HSE06 run on Ti₃Mg₂O₈ (space group C2/m, #12) finished: theoretical band gap = 4.11 eV
AM05 run on pyrite-type lead dioxide finished: theoretical band gap = 0.00 eV; vs experiment: PbO2 (β, P42/mnm): optical gap 1.7 eV
HSE06 run on ordered Ga₀.₅Al₀.₅As (space group P2/m, #10), cell parameters taken from GaAlP₂ finished: theoretical band gap = 0.53 eV
HSE06 run on ordered In₂.₅Ga₀.₅F₄ (space group I-4, #82) finished: theoretical band gap = 3.11 eV